Simulation summary

BaAu2Si2 [Fmmm] | DFT (r2SCAN) | conventional cell volume: 425.8 Å³ | number of formula units Z: 4 | volume per atom: 21.29 Å³
Zr₆CoAlGa [P6̄] | DFT-PBEsol | conventional cell volume (9 atoms): 174.0 Å³
Sc2Mo2BC2 [P1] | DFT (r2SCAN) | unit-cell volume: 188.2 Å³ | number of formula units Z: 2
Cs₂ThCl₄Br₂ [C2/m] | DFT-PBEsol | unit-cell volume: 623.7 Å³ | number of formula units Z: 2
K₂InTe₂ [Cmc2₁] | r2SCAN+rVV10 | volume of the unit cell (20 atoms): 741.6 Å³ | volume per atom: 37.08 Å³
SnGe2C [R3m] | DFT (LDA) | conventional cell volume (hexagonal axes, Z = 3): 220.5 Å³
GaBiO4 [Cmmm] | DFT (LDA) | unit cell volume (Z = 2): 140.5 Å³
In₂AsP [P4̄m2] | r2SCAN+rVV10 | unit cell volume: 107.1 Å³ | number of formula units Z: 1
Ag₅Zn₆ [Immm] | DFT (r2SCAN) | volume of the conventional unit cell (Z = 2): 351.1 Å³
Hg₂SiOF₆ [Fd3̄m] | DFT (r2SCAN) | unit-cell volume: 964.8 Å³ | number of atoms in the cell: 80
zinc blende BeS [F4̄3m] | DFT-PBEsol | cell volume: 113.4 Å³ | number of formula units Z: 4
C12H12S4 [P21/c] | DFT (LDA) | unit cell volume: 1031 Å³ | number of formula units Z: 4 | volume per atom: 9.201 Å³
BaCr2F10 [Fmm2] | PBE+U | unit cell volume (Z = 4): 877.8 Å³
LaAuSb₂ [P4/nmm] | DFT-PBEsol | volume of the unit cell (Z = 2): 202.3 Å³
CuNbO₃ [R3̄c] | DFT (r2SCAN) | volume of the conventional unit cell (hexagonal axes, Z = 6): 330.9 Å³ | volume per atom: 11.03 Å³
Ag₂ZnAsSe₂S₂ [C2] | PET-MAD-S 1.6 (machine-learned potential) | unit cell volume: 381.9 Å³ | number of atoms in the cell: 16
W [Im-3m] | DFT-PBE | volume of the unit cell: 32.24 Å³ | number of atoms in the cell: 2
Al₅AsSe₄ [Immm] | DFT (LDA) | unit cell volume (Z = 2): 377.9 Å³
β-NbPd₃ | DFT (r2SCAN) | unit cell volume (24 atoms): 366.7 Å³ | volume per atom: 15.28 Å³
Ag2FeBr4 [Cmmm] | hybrid DFT (HSE06) | unit cell volume: 381.9 Å³ | number of formula units Z: 2
Li2BaGeSe2S2 [Fmm2] | DFT-PBEsol | unit-cell volume: 745.7 Å³ | number of formula units Z: 4 | volume per atom: 23.30 Å³
RbCoGaF₆ [P3̄1m] | DFT-PBEsol | unit cell volume: 301.1 Å³ | number of formula units Z: 2
Fe3Co4Ir [P4/mmm] | DFT (r2SCAN) | unit cell volume: 94.72 Å³ | number of formula units Z: 1
SnGe [Iba2] | GFN1-xTB (tight binding) | unit cell volume: 401.5 Å³ | number of formula units Z: 8